TiZrSSe3 (P3m1) was studied in BEEF-vdW, where its unit cell volume equals 151.8 Å³, its number of formula units Z equals 1 and its volume per atom equals 25.30 Å³.
Within r2SCAN+rVV10, Na2InAlS4 (I-4) is found to have a conventional cell volume of 382.2 Å³ and a number of formula units Z of 2.
Within HSE06 hybrid DFT, Ba3Ta4O12 (barium tantalum oxide) (Im-3m) is found to have a cell volume V (38 atoms) of 525.5 Å³ and a volume per atom of 13.83 Å³.
ScSnS2 (scandium tin sulfide) (R-3m) was studied in r2SCAN+rVV10, where its conventional cell volume (hexagonal axes, Z = 3) equals 283.6 Å³.
Within r2SCAN meta-GGA, YCrMoN4 (yttrium chromium molybdenum nitride) (P2/m) is found to have a conventional cell volume of 176.8 Å³, a number of formula units Z of 2 and a volume per atom of 12.63 Å³.
Within DFT-LDA, ScRhSe (scandium rhodium selenide) (F-43m) is found to have a conventional cell volume (Z = 4) of 212.0 Å³ and a volume per atom of 17.67 Å³.
Li2TeI6 (R-3) was studied in PET-OMat-S+D3(BJ) (machine-learned potential), where its cell volume V (hexagonal axes) equals 906.9 Å³ and its number of formula units Z equals 3.
CoNi4Al5 (P3m1) was studied in MACE-MPA-0 (machine-learned potential), where its cell volume V (10 atoms) equals 128.4 Å³ and its volume per atom equals 12.84 Å³.